Co9Se8 in Fm-3m / r²SCAN / energy above hull (E_hull) 88 meV atom⁻¹ / cohesive energy 3.89 eV atom⁻¹ / density of states at the Fermi level 0.53 per eV per atom / unenhanced Sommerfeld coefficient γ 21.2 mJ/(mol K²) / crystallographic density Dx 6.82 g/cm³
SrNi2Cu in R3m, rhombohedral / r²SCAN / energy above hull (E_hull) 15 meV atom⁻¹ / cohesive energy 3.78 eV atom⁻¹ / density of states at the Fermi level 0.54 per eV per atom / unenhanced Sommerfeld coefficient γ 5.04 mJ/(mol K²) / crystallographic density Dx 6.04 g/cm³
Ti3TaC4 in Pm-3m, cubic / r²SCAN / average atomic volume at 300 K 10.50 A^3/atom / density at 300 K 7.37 g/cm³ / static bulk modulus B0 284 GPa / bulk modulus B at 0 K 278 GPa / bulk modulus B at 300 K 275 GPa / heat capacity Cp at 300 K 142.4 J/(mol K)
Rb2NiI5 in I4mm, tetragonal / r2SCAN+U+rVV10 / energy above hull (E_hull) 92 meV atom⁻¹ / density of states at the Fermi level 0.09 per eV per atom / unenhanced Sommerfeld coefficient γ 1.60 mJ/(mol K²) / crystallographic density Dx 4.35 g/cm³ / SOC-corrected formation energy -0.875 eV atom⁻¹
Sr2NiCuSb2 in P-6m2, hexagonal, (0001) plane strained biaxially by +1.2% / PBEsol+DMFT / γel 22.302 mJ/(mol K²)
YMo2Al4 in I4/mmm, tetragonal / PBEsol+DMFT / γel 9.569 mJ/(mol K²)
a-Si64B18C5H13 (at.%, density 2.414 g/cm³) / r2SCAN+rVV10 (remark: a learned potential made the glass) / S_vib at T = 300 K 1.92 k_B per atom / ZPE 95.2 meV atom⁻¹
α-GaPO4 in P3121 / r²SCAN / constant-volume heat capacity at 50 K 18.0 J/(mol K) / constant-volume heat capacity at 100 K 40.8 J/(mol K) / constant-volume heat capacity at 200 K 73.8 J/(mol K) / constant-volume heat capacity at 298 K 95.4 J/(mol K) / constant-volume heat capacity at 600 K 127.8 J/(mol K) / constant-volume heat capacity at 1000 K 140.4 J/(mol K) [measured: heat capacity = 92.4 J/(mol K) (alpha-quartz type, single crystal, 298 K)]